DFT results

B2 PdCa by DFT (PBE) -> atomic volume 22.2 Å³ per atom
Lu₂CSe in R3̄m by rev-vdW-DF2 -> atomic volume 18.4 Å³ per atom